First-principles data

Crystal; Functional; Result
Ni; PBE0; "volume of the unit cell 43.20 Å³; number of atoms in the cell 4"
CaF2-type NiSi2; LDA; "unit cell volume (12 atoms) 152.1 Å³; volume per atom 12.68 Å³"